First-principles data

crystal, symmetry, theory, result
"AlAs₀.₂₅Sb₀.₇₅/Al₀.₆₈₇₅Ga₀.₃₁₂₅Sb heterojunction, pseudomorphic on GaSb(001)", -, HSE06 + SOC, conduction band offset of Al₀.₆₈₇₅Ga₀.₃₁₂₅Sb with respect to AlAs₀.₂₅Sb₀.₇₅ 0.207 eV; valence band offset of AlAs₀.₂₅Sb₀.₇₅ with respect to Al₀.₆₈₇₅Ga₀.₃₁₂₅Sb -0.252 eV; theoretical E_g(AlAs₀.₂₅Sb₀.₇₅) 1.380 eV; theoretical E_g(Al₀.₆₈₇₅Ga₀.₃₁₂₅Sb) 1.335 eV
TaPtAl intermetallic, F4̄3m, mBEEF, heat of formation -0.83 eV/atom